Compound & Space group & System & Theory & Remark & Result \\
\hline
elpasolite ErNaCs$_{2}$Cl$_{6}$ & - & Er interstitial & HSE06 hybrid DFT & 4f levels left out & (+/0) level relative to the valence band maximum 5.46 eV; (+/0) level's depth below the conduction band minimum 1.26 eV \\
orthorhombic Sc$_{5}$W$_{2}$C$_{7}$ (scandium tungsten carbide) & Cmmm, #65 & - & r2SCAN meta-GGA & - & reflectance at 450 nm 44 %; reflectance at 550 nm 42 %; reflectance at 633 nm 40 %; reflectance at 650 nm 39 % \\
cubic RuCuAl$_{6}$ intermetallic & Fm$\bar{3}$m, #225 & - & r2SCAN meta-GGA & - & bulk modulus K 134 GPa \\
monoclinic In$_{2}$O$_{3}$ (indium oxide) & C2/m, #12 & uniaxial ε_[100] = +3%, ε$_{⊥}$ = 0 & PET-OMAD-S (machine-learned potential) & - & frequency of the lowest Γ-point optical mode (negative values denote imaginary frequencies) 47.20 cm^-1 \\
monoclinic Sr$_{3}$In$_{4}$Al$_{2}$ intermetallic & C2/m, #12 & (0 1 0) facet, t$_{film}$ = 7.3 Å & HSE06 hybrid DFT & doubtful: it includes the strain energy of another functional's geometry & specific surface energy 0.76 J/m^2 \\
tetragonal GdCuSb$_{2}$ (gadolinium copper antimonide) & P4/nmm, #129 & - & r2SCAN meta-GGA & - & density 8.33 g cm⁻³ \\
rhombohedral BiScTe$_{3}$ (bismuth scandium telluride) & R3m, #160 & - & r²SCAN+rVV10 & - & magnitude of e²qQ/h at the Sc site 1.16 MHz; highest Sc NQR frequency 0.248 MHz \\
orthorhombic Y$_{4}$Pd$_{3}$Cu intermetallic & Pmm2, #25 & neutral Pd interstitial, 32-atom simulation cell, with respect to the elemental phases & DFT (PBEsol) & - & ΔE$_{f}$ -0.03 eV \\